First-principles data

r²SCAN+U gives a (011̄) slab of BaMoF₆ [P1̄] (F-terminated, with F, F and BaMo beneath) an E − E_VBM of occupied surface states of 0.17 eV and an azimuthally averaged tensile surface stress of 0.5 N/m.